Simulation summary

SevenNet-0 (machine-learned potential) run on orthorhombic Ga4NAs3 (space group Amm2) finished: unit cell volume (Z = 2) = 336.1 Å³
DFT-PBEsol run on cubic germanium(II) telluride finished: volume of the unit cell (8 atoms) = 205.8 Å³
AM05 run on trigonal SrZnAl2As (strontium zinc aluminum arsenide) (space group P3m1) finished: unit cell volume (Z = 1) = 114.2 Å³
optPBE-vdW run on C15 LaIr2 finished: volume of the unit cell = 469.8 Å³, number of atoms in the cell = 24, volume per atom = 19.58 Å³
DFT (r2SCAN) run on tetragonal AmZnSbO (space group P4/nmm) finished: volume of the unit cell = 166.6 Å³, number of formula units Z = 2
B1WC run on orthorhombic Mg2HgZnTe4 (magnesium mercury zinc telluride) (space group Pmm2) finished: volume of the conventional unit cell = 255.2 Å³, number of formula units Z = 1
hybrid DFT (HSE06) run on tetragonal MgIn2SnAs4 (magnesium indium tin arsenide) (space group I-42m) finished: unit cell volume = 449.1 Å³, number of formula units Z = 2
DFT-PBE run on Pb (space group Fm-3m) finished: unit cell volume = 127.2 Å³, number of atoms in the cell = 4